DFT results

Within r2SCAN+U, Sr6YCr(BO3)6 (space group #148) is found to have an opposite-spin valence band edge below the VBM of 0.48 eV and an E_CBM(opposite spin) − E_CBM of 0.69 eV.

Within r2SCAN meta-GGA, La4Pd12Cu (space group #229) is found to have an electron occupation of the 3d subshell per copper atom of 9.7 and a barycentre of the filled part of the Cu 3d band referenced to the Fermi energy of -2.49 eV.

Li4P2O7 (space group #15) was studied in r2SCAN + spin-orbit coupling, where its SOC-induced valence-band spin splitting equals 0.00 meV, its valence-band spin-splitting constant equals 0.00 eV Å, its spin splitting Δ_CB equals 0.00 meV and its linear spin-splitting coefficient of the conduction band equals 0.00 eV Å.

Sc4AgAu5 (space group #123) was studied in r2SCAN meta-GGA, where its minimum scandium–gold bond distance d_min equals 2.85 Å and its minimum silver–gold bond distance d_min equals 2.88 Å.

ordered In0.5Ga0.25Al0.25As (space group #82) was studied in an optimally tuned hybrid with spin-orbit coupling, where its computed bandgap energy equals 1.1 eV.

MgIr8 (space group #139) was studied in r2SCAN meta-GGA, where its interband part of Im ε(ω) at a photon energy of 0.5 eV equals 242, its interband part of Im ε(ω) at a photon energy of 0.75 eV equals 156, its interband part of Im ε(ω) at a photon energy of 1 eV equals 79, its interband part of Im ε(ω) at a photon energy of 1.25 eV equals 59, its interband part of Im ε(ω) at a photon energy of 1.5 eV equals 47 and its interband part of Im ε(ω) at a photon energy of 2 eV equals 36.

Ag4CoF7 (space group #2) was studied in r2SCAN+U, where its bulk modulus equals 48 GPa.

Within SevenNet-l3i5 (machine-learned potential), ordered Mg0.8Zn0.2Te (space group #160) (remark: without LO-TO splitting) is found to have a highest-frequency Γ mode without LO–TO splitting of 239 cm⁻¹.

Within r2SCAN meta-GGA, Mg3Ta2N4 (space group P63/mmc) is found to have a crystal density of 7.80 g/cc, an energy relative to competing phases of 129 meV atom⁻¹, a cohesive energy of 5.55 eV/atom and a DOS at the Fermi level of 0.38 per eV per atom.

Within r2SCAN meta-GGA, MnCo2AgN (space group #123) is found to have a minimum optical phonon frequency ω_min at the Γ point (imaginary modes negative) of 150.3 cm⁻¹.

Interstitial Hf in Ba2HfO4 (space group I4/mmm) was studied in DD-RSH-CAM, where its trap level E_t − E_v (+2/+4) equals 4.80 eV, its trap depth E_c − E_t (+2/+4) equals 1.29 eV, its trap level E_t − E_v (+1/+2) equals 5.71 eV and its trap depth E_c − E_t (+1/+2) equals 0.38 eV.

Ba8IrAu2 (space group C2/m) was studied in r2SCAN meta-GGA, where its average net Bader charge per Ba atom equals 0.66 e, its average net Bader charge per Ir atom equals -2.16 e and its average net Bader charge per Au atom equals -1.55 e.